Calculated properties

BCuTi (Cmcm) by DFT-r2SCAN → modulus of the copper nuclear quadrupole coupling e²Qq/h 2.77 MHz, highest pure quadrupole resonance frequency of copper 1.55 MHz, main component Vzz of the EFG tensor at B 0.26 ×10²¹ V/m², EFG asymmetry parameter η at the B site 0.58, modulus of the boron nuclear quadrupole coupling e²Qq/h 0.257 MHz, highest pure quadrupole resonance frequency of boron 0.135 MHz
I₃O₁₃RbV₂ (Ima2) by DFT-r2SCAN → modulus of the vanadium nuclear quadrupole coupling e²Qq/h 8.72 MHz, highest pure quadrupole resonance frequency of vanadium 1.71 MHz
BaNi₄P₄Sc (P4/mmm) by DFT-r2SCAN → modulus of the scandium nuclear quadrupole coupling e²Qq/h 4.72 MHz, highest pure quadrupole resonance frequency of scandium 1.01 MHz, main component Vzz of the EFG tensor at Ni -1.25 ×10²¹ V/m², EFG asymmetry parameter η at the Ni site 0.78, modulus of the nickel nuclear quadrupole coupling e²Qq/h 4.91 MHz, highest pure quadrupole resonance frequency of nickel 2.70 MHz
EuIn2P2 (P63/mmc) by r2SCAN+rVV10 → modulus of the indium nuclear quadrupole coupling e²Qq/h 190 MHz, highest pure quadrupole resonance frequency of indium 31.7 MHz, main component Vzz of the EFG tensor at P -2.89 ×10²¹ V/m², EFG asymmetry parameter η at the P site 0.00
AlKS₄Sn (I4̄) by r2SCAN+rVV10 → modulus of the sulfur nuclear quadrupole coupling e²Qq/h 21.5 MHz, highest pure quadrupole resonance frequency of sulfur 11.5 MHz
Al₃LaPd₂ (Cmcm) by DFT-r2SCAN → modulus of the palladium nuclear quadrupole coupling e²Qq/h 85.8 MHz, highest pure quadrupole resonance frequency of palladium 25.7 MHz
AlAt₄Cu (I4̄) by r2SCAN+rVV10 → modulus of the aluminum nuclear quadrupole coupling e²Qq/h 0.728 MHz, highest pure quadrupole resonance frequency of aluminum 0.218 MHz, main component Vzz of the EFG tensor at At 92.9 ×10²¹ V/m², EFG asymmetry parameter η at the At site 0.75
Sr2AlPaO6 (P21/c) by DFT-r2SCAN → modulus of the aluminum nuclear quadrupole coupling e²Qq/h 0.353 MHz, highest pure quadrupole resonance frequency of aluminum 0.097 MHz, main component Vzz of the EFG tensor at Pa -7.23 ×10²¹ V/m², EFG asymmetry parameter η at the Pa site 0.78
Ca2Pt3GaSi4 (P-4m2) by DFT-r2SCAN → modulus of the gallium nuclear quadrupole coupling e²Qq/h 25.5 MHz, highest pure quadrupole resonance frequency of gallium 12.8 MHz
Al₂BaSb₄Sr₂ (C2/m) by r2SCAN+rVV10 → modulus of the strontium nuclear quadrupole coupling e²Qq/h 13.6 MHz, highest pure quadrupole resonance frequency of strontium 2.24 MHz, main component Vzz of the EFG tensor at Al -1.18 ×10²¹ V/m², EFG asymmetry parameter η at the Al site 0.10, modulus of the aluminum nuclear quadrupole coupling e²Qq/h 4.18 MHz, highest pure quadrupole resonance frequency of aluminum 1.25 MHz
Sc3OS (Cmcm) by DFT-r2SCAN → modulus of the sulfur nuclear quadrupole coupling e²Qq/h 3.07 MHz, highest pure quadrupole resonance frequency of sulfur 1.54 MHz
C₄H₈BNaO₄ (C2/c) by r2SCAN+rVV10 → modulus of the boron nuclear quadrupole coupling e²Qq/h 0.628 MHz, highest pure quadrupole resonance frequency of boron 0.314 MHz
GaNi₇Sb₂ (I4/mmm) by DFT-r2SCAN → modulus of the antimony nuclear quadrupole coupling e²Qq/h 142 MHz, highest pure quadrupole resonance frequency of antimony 42.5 MHz
Cu2MnAsO6 (P1) by r2SCAN+U → modulus of the arsenic nuclear quadrupole coupling e²Qq/h 25.4 MHz, highest pure quadrupole resonance frequency of arsenic 13.4 MHz
Al₅Ni₂Sr (Immm) by DFT-r2SCAN → modulus of the nickel nuclear quadrupole coupling e²Qq/h 4.64 MHz, highest pure quadrupole resonance frequency of nickel 2.46 MHz
ordered Cs₀.₅Rb₁.₅InBr₃ (C2/m) by r2SCAN+rVV10 → modulus of the indium nuclear quadrupole coupling e²Qq/h 11.2 MHz, highest pure quadrupole resonance frequency of indium 1.82 MHz
B₂CaLaNi₂Pt₆ (Cmmm) by DFT-r2SCAN → modulus of the lanthanum nuclear quadrupole coupling e²Qq/h 45.7 MHz, highest pure quadrupole resonance frequency of lanthanum 9.78 MHz, main component Vzz of the EFG tensor at Ni -1.13 ×10²¹ V/m², modulus of the nickel nuclear quadrupole coupling e²Qq/h 4.43 MHz, highest pure quadrupole resonance frequency of nickel 2.30 MHz
Sc2Ni3Rh (R-3m) by DFT-r2SCAN → modulus of the nickel nuclear quadrupole coupling e²Qq/h 13.3 MHz, highest pure quadrupole resonance frequency of nickel 6.72 MHz, main component Vzz of the EFG tensor at Rh -9.71 ×10²¹ V/m², EFG asymmetry parameter η at the Rh site 0.00
AlRuZn₂ (Immm) by DFT-r2SCAN → modulus of the zinc nuclear quadrupole coupling e²Qq/h 9.91 MHz, highest pure quadrupole resonance frequency of zinc 2.96 MHz, main component Vzz of the EFG tensor at Al 3.73 ×10²¹ V/m², EFG asymmetry parameter η at the Al site 0.60, modulus of the aluminum nuclear quadrupole coupling e²Qq/h 13.2 MHz, highest pure quadrupole resonance frequency of aluminum 3.74 MHz
LiMnO₅Pa (C2/c) by r2SCAN+U → modulus of the manganese nuclear quadrupole coupling e²Qq/h 15.3 MHz, highest pure quadrupole resonance frequency of manganese 4.50 MHz
Br₆CrMn (C2/m) by r2SCAN+U+rVV10 → modulus of the chromium nuclear quadrupole coupling e²Qq/h 1.16 MHz, highest pure quadrupole resonance frequency of chromium 0.637 MHz
BrCu₂I₂Rb (P2₁/m) by r2SCAN+rVV10 → modulus of the copper nuclear quadrupole coupling e²Qq/h 8.76 MHz, highest pure quadrupole resonance frequency of copper 4.46 MHz, main component Vzz of the EFG tensor at Br -15.3 ×10²¹ V/m², EFG asymmetry parameter η at the Br site 0.75, modulus of the bromine nuclear quadrupole coupling e²Qq/h 114 MHz, highest pure quadrupole resonance frequency of bromine 62.2 MHz
SrMg11Pd (C2/m) by DFT-r2SCAN → modulus of the palladium nuclear quadrupole coupling e²Qq/h 25.9 MHz, highest pure quadrupole resonance frequency of palladium 7.11 MHz
C₁₃H₁₃N₃OS (P2₁) by r2SCAN+rVV10 → modulus of the sulfur nuclear quadrupole coupling e²Qq/h 35.7 MHz, highest pure quadrupole resonance frequency of sulfur 19.5 MHz
I₈K₃Na₃Pu (R3̄m) by r2SCAN+U → modulus of the sodium nuclear quadrupole coupling e²Qq/h 0.145 MHz, highest pure quadrupole resonance frequency of sodium 0.074 MHz
F₆NiRbSc (Imma) by r2SCAN+U → modulus of the nickel nuclear quadrupole coupling e²Qq/h 15.0 MHz, highest pure quadrupole resonance frequency of nickel 7.51 MHz, main component Vzz of the EFG tensor at Sc 2.50 ×10²¹ V/m², EFG asymmetry parameter η at the Sc site 0.81, modulus of the scandium nuclear quadrupole coupling e²Qq/h 13.3 MHz, highest pure quadrupole resonance frequency of scandium 2.65 MHz
Mg4NiCu3 (P4/mmm) by DFT-r2SCAN → modulus of the nickel nuclear quadrupole coupling e²Qq/h 1.78 MHz, highest pure quadrupole resonance frequency of nickel 0.888 MHz
Rb3VTeSe3 (R3m) by r2SCAN+rVV10 → modulus of the vanadium nuclear quadrupole coupling e²Qq/h 1.76 MHz, highest pure quadrupole resonance frequency of vanadium 0.377 MHz, main component Vzz of the EFG tensor at Te 16.8 ×10²¹ V/m², EFG asymmetry parameter η at the Te site 0.00, main component Vzz of the EFG tensor at Se -4.33 ×10²¹ V/m², EFG asymmetry parameter η at the Se site 0.96
Ni2ZnGe (P4/mmm) by DFT-r2SCAN → modulus of the zinc nuclear quadrupole coupling e²Qq/h 8.51 MHz, highest pure quadrupole resonance frequency of zinc 2.55 MHz, main component Vzz of the EFG tensor at Ge 3.03 ×10²¹ V/m², EFG asymmetry parameter η at the Ge site 0.00, modulus of the germanium nuclear quadrupole coupling e²Qq/h 14.4 MHz, highest pure quadrupole resonance frequency of germanium 2.39 MHz
Fe₂ScTa (P4/mmm) by DFT-r2SCAN → modulus of the tantalum nuclear quadrupole coupling e²Qq/h 687 MHz, highest pure quadrupole resonance frequency of tantalum 147 MHz, main component Vzz of the EFG tensor at Fe -0.25 ×10²¹ V/m², EFG asymmetry parameter η at the Fe site 0.00
Zr3Pd4Bi2Sb2 (I-42m) by DFT-r2SCAN → modulus of the antimony nuclear quadrupole coupling e²Qq/h 71.1 MHz, highest pure quadrupole resonance frequency of antimony 19.6 MHz
GaMgZr (I4/mmm) by DFT-r2SCAN → modulus of the zirconium nuclear quadrupole coupling e²Qq/h 10.5 MHz, highest pure quadrupole resonance frequency of zirconium 3.14 MHz, main component Vzz of the EFG tensor at Ga 3.00 ×10²¹ V/m², EFG asymmetry parameter η at the Ga site 0.00, modulus of the gallium nuclear quadrupole coupling e²Qq/h 12.4 MHz, highest pure quadrupole resonance frequency of gallium 6.20 MHz